Computed values

crystal; symmetry; system; method; remark; result
baddeleyite-type tantalum oxynitride; -; interstitial Ta; r2SCAN with HSE06 band edges; further charges may be stable; "number of unpaired electrons in the +5 charge state 0.00; number of unpaired electrons in the +4 charge state 1; number of unpaired electrons in the +3 charge state 0.00; number of unpaired electrons in the +2 charge state 1; number of unpaired electrons in the +1 charge state 0.00"
orthorhombic ruthenium tetracarbonyl (RuC₄O₄); Ibam; C-site vacancy, on the 8j site with fractional coordinates 0.26, 0.94, 0; r2SCAN+rVV10 with HSE06 band edges; -; "number of unpaired electrons in the 0 charge state 0.00; number of unpaired electrons in the -1 charge state 1; number of unpaired electrons in the -2 charge state 0.00"
rhombohedral W₂Ag₃Na₃O₆F₆; R-3; O-site vacancy; r2SCAN with HSE06 band edges; further charges may be stable; "number of unpaired electrons in the +2 charge state 0.00; number of unpaired electrons in the 0 charge state 0.00; number of unpaired electrons in the -1 charge state 1; number of unpaired electrons in the -2 charge state 0.00"
orthorhombic barium indate; -; K substitutional on Ba; r2SCAN with HSE06 band edges; further charges may be stable; "number of unpaired electrons in the 0 charge state 1; number of unpaired electrons in the -1 charge state 0.00"
monoclinic yttrium disilicate (Y₂Si₂O₇); P2₁/m; C substitutional on O, 2e Wyckoff site, (x, y, z) = (0.99, 0.25, 0.34); r2SCAN with HSE06 band edges; further charges may be stable; "number of unpaired electrons in the +4 charge state 0.00; number of unpaired electrons in the +2 charge state 0.00; number of unpaired electrons in the 0 charge state 2; number of unpaired electrons in the -1 charge state 1; number of unpaired electrons in the -2 charge state 0.00"
B-tantalum pentoxide; -; Zn interstitial; r2SCAN with HSE06 band edges; further charges may be stable; "number of unpaired electrons in the +2 charge state 0.00; number of unpaired electrons in the +1 charge state 1"
HfTiO4; P-1; interstitial H; r2SCAN with HSE06 band edges; further charges may be stable; "number of unpaired electrons in the +1 charge state 0.00; number of unpaired electrons in the 0 charge state 1"
triclinic Nb₂Li₈O₉; P-1; interstitial Nb; r2SCAN with HSE06 band edges; -; "number of unpaired electrons in the +5 charge state 0.00; number of unpaired electrons in the +2 charge state 1; number of unpaired electrons in the +1 charge state 2; number of unpaired electrons in the 0 charge state 3"
M'-lutetium tantalate; -; Ta-site vacancy; r2SCAN with HSE06 band edges; further charges may be stable; "number of unpaired electrons in the 0 charge state 1; number of unpaired electrons in the -1 charge state 2; number of unpaired electrons in the -5 charge state 0.00"
Zn2As2O7; C2/c; interstitial H; r2SCAN with HSE06 band edges; -; "number of unpaired electrons in the +1 charge state 0.00; number of unpaired electrons in the 0 charge state 1; number of unpaired electrons in the -1 charge state 0.00"
topaz-type Al₂GeO₄F₂; -; F-site vacancy; r2SCAN with HSE06 band edges; further charges may be stable; "number of unpaired electrons in the +1 charge state 0.00; number of unpaired electrons in the 0 charge state 1; number of unpaired electrons in the -1 charge state 0.00"
triclinic Rb₃GePSe₇; P-1; As substitutional on Se, on the 2i (0.04, 0.93, 0.69) site; r2SCAN+rVV10 with HSE06 band edges; -; "number of unpaired electrons in the +1 charge state 0.00; number of unpaired electrons in the 0 charge state 1; number of unpaired electrons in the -1 charge state 0.00"